rutile GeO2 (space group P42/mnm) was studied in SevenNet-0 (machine-learned potential), where its unit-cell volume equals 58.49 Å³ and its number of atoms in the cell equals 6.
Lu2NiGa (space group P4/mmm) was studied in SevenNet-0 (machine-learned potential), where its cell volume equals 78.51 Å³, its number of formula units Z equals 1 and its volume per atom equals 19.63 Å³.
Within PBE, cubic Ti$_{3}$Zn (space group Pm-3m, no. 221) is found to have a cell volume of 65.16 Å³ and a number of formula units Z of 1.
rhombohedral K$_{4}$ZnBi$_{2}$ (space group R-3m, no. 166) was studied in SCAN+rVV10, where its unit cell volume (hexagonal axes, 21 atoms) equals 911.1 Å³ and its volume per atom equals 43.39 Å³.
Within PET-OMat-S (machine-learned potential), hexagonal TiRuAs (space group P-62m, no. 189) is found to have a unit-cell volume (9 atoms) of 136.4 Å³.
trigonal ordered Cd$_{0.625}$Hg$_{0.375}$S (space group P3m1, no. 156) was studied in PBEsol, where its unit-cell volume equals 401.3 Å³ and its number of atoms in the cell equals 16.
rhombohedral SiC (space group R-3m, no. 166) was studied in rev-vdW-DF2, where its volume of the conventional unit cell (hexagonal axes, 24 atoms) equals 274.5 Å³.
P (space group Pmna) was studied in MACE-MPA-0+D3(BJ) (machine-learned potential) (remark: doubtful: it relaxed to a cell whose proportions differ from the given one's by over 8%), where its conventional cell volume (4 atoms) equals 60.11 Å³.